DFT results

optB88-vdW gives Rb2CuPo2 (No. 72) a unit cell volume of 794.0 Å³ and a number of atoms in the cell of 20.

rev-vdW-DF2 predicts that SbGa5N5As (No. 156) has a unit-cell volume of 165.4 Å³ and a number of formula units Z of 1.

DFT (PBEsol) predicts that Zn3HgS4 (P3m1) has a cell volume V of 165.4 Å³ and a number of atoms in the cell of 8.

DFT (r2SCAN) predicts that Nb2Pd2Ga (No. 139) has a unit-cell volume (Z = 2) of 158.1 Å³.

hybrid DFT (HSE06) predicts that YSeO3F (No. 11) has a cell volume V (12 atoms) of 201.3 Å³.

vdW-DF2 gives mixed-valence perovskite CsAuBr3 a conventional cell volume (20 atoms) of 762.2 Å³.

GFN1-xTB (tight binding) gives Si6Sn5Ge (No. 157) a volume of the unit cell of 315.7 Å³, a number of atoms in the cell of 12 and a volume per atom of 26.31 Å³.

r²SCAN+U predicts that FeThI5Br (No. 9) has a unit-cell volume of 1363 Å³ and a number of atoms in the cell of 32.

DFT (r2SCAN) predicts that ferroelectric orthorhombic ZrO2 has a volume of the conventional unit cell (12 atoms) of 136.7 Å³.

r²SCAN+U+rVV10 predicts that RbZnCrCl6 (No. 149) has a unit cell volume (9 atoms) of 244.4 Å³.

PET-OMAD-S (machine-learned potential) predicts that KNa3I4 (No. 221) has a unit cell volume (8 atoms) of 286.9 Å³.

hybrid DFT (HSE06) predicts that Al10As8BiP (No. 81) has a conventional cell volume of 467.3 Å³ and a number of formula units Z of 1.